Zr5VAu2 in P-4m2, No. 115 by PET-OMat-S (machine-learned potential) (remark: not the ground state) => wavenumber of the lowest-lying optical phonon at the Brillouin zone centre (negative if imaginary) 81.45 cm⁻¹
PbSe2 in I4/mcm, No. 140, at p = 1 GPa by GFN1-xTB (tight binding) => wavenumber of the lowest-lying optical phonon at the Brillouin zone centre (negative if imaginary) 33.47 cm⁻¹
FrLiS in Cmcm, No. 63 by PET-MAD-S 1.6+D3(BJ) (machine-learned potential) => wavenumber of the lowest-lying optical phonon at the Brillouin zone centre (negative if imaginary) -92.14 cm⁻¹
Sr2ScTaO6 in P4/mmm by SevenNet-0 (machine-learned potential) => wavenumber of the lowest-lying optical phonon at the Brillouin zone centre (negative if imaginary) -136.1 cm⁻¹
HP1-SiS2, +2.4% strain along [010], no Poisson relaxation by HSE06+D3 => wavenumber of the lowest-lying optical phonon at the Brillouin zone centre (negative if imaginary) 75.25 cm⁻¹
GeP2 in Pa-3, No. 205 by DFT-r2SCAN => wavenumber of the lowest-lying optical phonon at the Brillouin zone centre (negative if imaginary) 95.30 cm⁻¹
Zr4GaZnC2 in P-6m2, No. 187 by DFT-PBEsol => wavenumber of the lowest-lying optical phonon at the Brillouin zone centre (negative if imaginary) 51.08 cm⁻¹
TiPtS2Se2 in P-3m1, at 4.5 GPa by rVV10 => wavenumber of the lowest-lying optical phonon at the Brillouin zone centre (negative if imaginary) 48.74 cm⁻¹
AgGa3 in P4/mmm, No. 123 by PET-OMAD-S (machine-learned potential) => wavenumber of the lowest-lying optical phonon at the Brillouin zone centre (negative if imaginary) 34.93 cm⁻¹
Zr3Pt4As4 in I-42m by PET-OMAD-S (machine-learned potential) => wavenumber of the lowest-lying optical phonon at the Brillouin zone centre (negative if imaginary) 67.71 cm⁻¹, isotropic average of the lattice thermal conductivity tensor at 300 K 2.571 W/(m K), phonon thermal conductivity κ_ph in the plane normal to c at 300 K 2.680 W/(m K), phonon thermal conductivity along the c-axis at 300 K 2.354 W/(m K), mean phonon thermal conductivity κ_ph at 300 K, excluding phonon-isotope scattering 2.581 W/(m K)
ScAlN2 in I4_1/amd, No. 141, -4.5% isotropic strain within the (110) plane by DFT-r2SCAN => wavenumber of the lowest-lying optical phonon at the Brillouin zone centre (negative if imaginary) -48.42 cm⁻¹
InGaZnO4 in R3m, No. 160, +2% uniaxial deformation along [0001] by DFT-PBEsol => wavenumber of the lowest-lying optical phonon at the Brillouin zone centre (negative if imaginary) 85.99 cm⁻¹, isotropic average of the lattice thermal conductivity tensor at 300 K 20.77 W/(m K), phonon thermal conductivity κ_ph in the plane normal to c at 300 K 23.30 W/(m K), phonon thermal conductivity along the c-axis at 300 K 15.71 W/(m K), mean phonon thermal conductivity κ_ph at 300 K, excluding phonon-isotope scattering 21.18 W/(m K)
CdZn4S2Te3 in R3m, No. 160, +0.8% isotropic strain within the (10-10) plane by Stillinger-Weber (force field) => wavenumber of the lowest-lying optical phonon at the Brillouin zone centre (negative if imaginary) 38.94 cm⁻¹
Ta5Pb in Cmmm, No. 65 by PET-OMAD-S (machine-learned potential) => wavenumber of the lowest-lying optical phonon at the Brillouin zone centre (negative if imaginary) 57.09 cm⁻¹
Cd2MnS3 in P6_3mc, No. 186, +2% isotropic strain within the (11-20) plane by DFT-PBEsol (remark: not the ground state) => wavenumber of the lowest-lying optical phonon at the Brillouin zone centre (negative if imaginary) 25.58 cm⁻¹
TiRh3 in Pm-3m, No. 221, -1.5% uniaxial deformation along [001] by DFT-HSE06 => wavenumber of the lowest-lying optical phonon at the Brillouin zone centre (negative if imaginary) 170.1 cm⁻¹
Ga2AlBP4 in P3m1, No. 156, +1.5% isotropic strain within the (10-10) plane by DFT-HSE06 => wavenumber of the lowest-lying optical phonon at the Brillouin zone centre (negative if imaginary) 74.96 cm⁻¹
VS2 in R-3m, No. 166, +1.6% isotropic strain within the (0001) plane by r²SCAN+D3(BJ) => wavenumber of the lowest-lying optical phonon at the Brillouin zone centre (negative if imaginary) 155.7 cm⁻¹
LaScPt2Zn in I-4m2, No. 119 by DFT-HSE06 => wavenumber of the lowest-lying optical phonon at the Brillouin zone centre (negative if imaginary) 72.29 cm⁻¹
GeO2 in Ama2 by DFT-PBEsol => wavenumber of the lowest-lying optical phonon at the Brillouin zone centre (negative if imaginary) 26.63 cm⁻¹
SnPtS2TeSe in C2/m, No. 12, -1.2% uniaxial deformation along [010] by r²SCAN+D3(BJ) => wavenumber of the lowest-lying optical phonon at the Brillouin zone centre (negative if imaginary) 69.41 cm⁻¹
AlSCl in P3m1, No. 156, +1.5% strain along [1-100], no Poisson relaxation by rVV10 => wavenumber of the lowest-lying optical phonon at the Brillouin zone centre (negative if imaginary) 75.74 cm⁻¹
Ca2MgPAs in Cmc2_1, No. 36, +0.8% isotropic strain within the (010) plane by DFT-r2SCAN => wavenumber of the lowest-lying optical phonon at the Brillouin zone centre (negative if imaginary) 98.45 cm⁻¹, relative permittivity ε_r (electronic contribution, averaged over directions) 7.412, long-wavelength index of refraction (isotropic average) 2.723
γ-CuTi-type TiAg, strained +2.4% in shear between [100] and [001] by DFT-PBEsol => wavenumber of the lowest-lying optical phonon at the Brillouin zone centre (negative if imaginary) 95.72 cm⁻¹
Mn3Ga in Fm-3m, No. 225 by DFT-HSE06 => wavenumber of the lowest-lying optical phonon at the Brillouin zone centre (negative if imaginary) 142.4 cm⁻¹
BaPt3 in R-3m, No. 166, -4.5% strain along [11-20], no Poisson relaxation by DFT-PBEsol => wavenumber of the lowest-lying optical phonon at the Brillouin zone centre (negative if imaginary) 36.47 cm⁻¹
TiRh5 in Cmmm, No. 65, at p = 5 GPa by DFT-r2SCAN => wavenumber of the lowest-lying optical phonon at the Brillouin zone centre (negative if imaginary) 142.0 cm⁻¹
YNbS4 in P2/c, on the lattice of LaNbS4 by DFT-PBEsol => wavenumber of the lowest-lying optical phonon at the Brillouin zone centre (negative if imaginary) 74.85 cm⁻¹
CSi3 in P-6m2, No. 187 by DFT-PBEsol => wavenumber of the lowest-lying optical phonon at the Brillouin zone centre (negative if imaginary) 67.13 cm⁻¹
LaSc3S4 in Pm-3m, No. 221, -1.5% isotropic strain within the (001) plane by DFT-r2SCAN => wavenumber of the lowest-lying optical phonon at the Brillouin zone centre (negative if imaginary) 91.58 cm⁻¹
Mo3WN4 in P-6m2, No. 187, -0.8% uniaxial deformation along [11-20] by DFT-r2SCAN => wavenumber of the lowest-lying optical phonon at the Brillouin zone centre (negative if imaginary) 114.8 cm⁻¹
AlBrI2 in Cm, No. 8 by PET-OMAD-S+D3(BJ) (machine-learned potential) => wavenumber of the lowest-lying optical phonon at the Brillouin zone centre (negative if imaginary) 34.30 cm⁻¹